At the r²SCAN+rVV10 level, hexagonal Ba3Sb2P (P-62m, hexagonal) shows an averaged Ba self-IFC of 63 N/m, an averaged Sb self-IFC of 75 N/m and an averaged P self-IFC of 83 N/m.
According to r2SCAN meta-GGA, Ti4SiPN2 (P-6m2) has a principal component of the electric field gradient at the silicon site of -7.74 ×10²¹ V/m², an asymmetry parameter η of the Si EFG tensor of 0.00, a principal component of the electric field gradient at the phosphorus site of -3.07 ×10²¹ V/m², an asymmetry parameter η of the P EFG tensor of 0.00 and a principal component of the electric field gradient at the nitrogen site of 0.02 ×10²¹ V/m².
According to HSE06 hybrid DFT, triclinic CsVSe2 (P-1, triclinic) has a calculated band gap of 1.78 eV.
At the r²SCAN+rVV10 level, cubic SrEuAuSb (F-43m, cubic) shows a first-neighbor distance r(Eu–Au) of 3.35 angstrom, a first-neighbor distance r(Sr–Au) of 3.35 angstrom and a first-neighbor distance r(Sr–Sb) of 3.35 angstrom.
According to r2SCAN meta-GGA, hexagonal ScZnIn (P63mc, hexagonal) has a magnetization M of 0.00 Bohr magnetons per atom.
According to r²SCAN with the coupling to phonons, Sc3ZrN4 (Pm-3m) (spin-orbit: if heavy) has a γ (r2SCAN, with SOC correction if any) of 3.15 mJ/(mol K²).
According to r²SCAN+rVV10 with HSE06 band edges, P63/mmc C(0001) on Pnnm In4Se3(010) (remark: this method failed a lab check: a barrier's change between two metals on one substrate) has an electron injection barrier of 0.245 eV and a hole injection barrier of 0.378 eV.
According to r2SCAN meta-GGA, a rhombohedral Zr4CuAl7(0001) slab (R-3m, rhombohedral) has a γ_surf of 1.75 J/m².
According to AMSET without the carriers' screening of phonons (r²SCAN's bands fitted to HSE06's, with spin-orbit coupling), orthorhombic GaAlN2 (Pna21, orthorhombic) (temperature: 600, bands: hse06, carriers: holes, doping: 19) has a hole mobility at 600 K (AMSET) of 7 cm2/V·s, a second-best-axis μp at 600 K computed with AMSET of 5 cm2/V·s, a relative contribution of polar optical phonons to hole scattering in the pure crystal at 600 K of 89 %, a polar optical phonon scattering rate of holes in the pure crystal at 600 K of 133.2 per ps, a hole drift mobility μ computed using AMSET at a carrier density of 10¹⁹ cm⁻³ and 600 K of 5 cm2/V·s and an AMSET electrical conductivity at 600 K for a hole concentration of 10¹⁹ cm⁻³ of 8 S/cm.
At the r2SCAN meta-GGA level, orthorhombic CaLa5Ga6 (Cmmm, orthorhombic) shows a n(La 5d) per atom summed over filled states of 2.2, a DOS-weighted average of E − EF over occupied La 5d states of -1.94 eV, a n(La 4f) per atom summed over filled states of 0.2, a DOS-weighted average of E − EF over occupied La 4f states of -0.99 eV, a n(Ga 4s) per atom summed over filled states of 1.3 and a DOS-weighted average of E − EF over occupied Ga 4s states of -5.86 eV.
According to GGA-PBEsol, a tetragonal Ca4YIn5(110) slab (P4/mmm, tetragonal) (slab thickness = 8.0 Å) has a γ_surf of 0.80 J/m².
At the r2SCAN meta-GGA level, orthorhombic Sr2AgGa2 (Amm2, orthorhombic) shows a V/N of 26.7 A^3/atom.